Calculations on Ga₂Al₂N₃Sb (space group Pm) with DFT (r2SCAN) yield a unit cell volume of 118.9 Å³ and a number of formula units Z of 1.